First-principles data

1. P-3m1 MgBr2(0001) on Imma MgB7(001): r2SCAN+rVV10 work of separation W$_{sep}$ 0.218 J m-2, minimum interfacial distance 2.97 angstrom, interface dipole -0.435 eV
2. InSe(0001) (P-6m2) on top of tetragonal BaHI(001): r2SCAN+rVV10 work of separation W$_{sep}$ 0.181 J m-2, minimum interfacial distance 3.78 angstrom, interface dipole 0.136 eV
3. c-BN(110) on top of α-BiNbO$_{4}$(010): r2SCAN+rVV10 work of separation W$_{sep}$ 0.258 J m-2, minimum interfacial distance 3.06 angstrom, interface dipole -0.114 eV
4. orthorhombic OsAs$_{2}$(101) on top of tetragonal InGaAs$_{2}$(100) [zincblende (110)]: r2SCAN+rVV10 work of separation W$_{sep}$ 1.54 J m-2, minimum interfacial distance 2.44 angstrom, interface dipole 0.19 eV
5. Fm-3m Pt(100) on P21/c Pd7Se2(001): r2SCAN+rVV10 work of separation W$_{sep}$ 3.06 J m-2, minimum interfacial distance 2.46 angstrom, work function difference (Pt minus Pd$_{7}$Se$_{2}$) 0.875 eV
6. fcc Cu(100) on top of tetragonal Bi$_{2}$O$_{2}$Te(103): r2SCAN+rVV10 (remark: this method failed a lab check: work of separation) work of separation W$_{sep}$ 1.46 J m-2
7. hexagonal Ti(0001) on top of corundum-type Mg$_{4}$Nb$_{2}$O$_{9}$(0001): r2SCAN+rVV10 (remark: this method failed a lab check: work of separation) work of separation W$_{sep}$ 2.73 J m-2
8. cubic ErSb(100) on top of cubic ZnS(100): r2SCAN+rVV10 (remark: this method failed a lab check: work of separation) work of separation W$_{sep}$ 0.685 J m-2
9. cubic NaCl(100) on top of monoclinic Ta$_{2}$O$_{5}$(110): r2SCAN+rVV10 work of separation W$_{sep}$ 0.582 J m-2, minimum interfacial distance 2.33 angstrom, interface dipole -0.829 eV
10. hexagonal WSe$_{2}$(0001) on top of α-SnWO$_{4}$(010): r2SCAN+rVV10 work of separation W$_{sep}$ 0.21 J m-2, minimum interfacial distance 3.58 angstrom, interface dipole -0.09 eV
11. fluorite-type PrH$_{2}$(110) on top of hexagonal CaP(10-10): r2SCAN+rVV10 (remark: this method failed a lab check: work of separation) work of separation W$_{sep}$ 1.05 J m-2
12. hexagonal SrCuAs(0001) on top of rhombohedral Al$_{2}$O$_{3}$(0001): r2SCAN+rVV10 work of separation W$_{sep}$ 1.54 J m-2, minimum interfacial distance 2.42 angstrom, interface dipole 0.64 eV
13. cubic Nb$_{3}$Sn(100) on top of β′-TaRu(111): r2SCAN+rVV10 work of separation W$_{sep}$ 4.69 J m-2, minimum interfacial distance 2.48 angstrom, work function difference (Nb$_{3}$Sn minus TaRu) -0.85 eV
14. cubic K$_{2}$SiF$_{6}$(110) on top of monoclinic La$_{2}$Si$_{2}$O$_{7}$(011): r2SCAN+rVV10 work of separation W$_{sep}$ 0.81 J m-2, minimum interfacial distance 2.59 angstrom, interface dipole 1.69 eV
15. P4/mmm CoPt(101) on P-3m1 Rb2PtC2(11-20), fit 2: r2SCAN+rVV10 (remark: this method failed a lab check: work of separation) work of separation W$_{sep}$ 1.17 J m-2
16. rhombohedral NiS(11-20) on top of fcc Cu(100), lattice match 2: r2SCAN+rVV10 work of separation W$_{sep}$ 2.02 J m-2, minimum interfacial distance 2.25 angstrom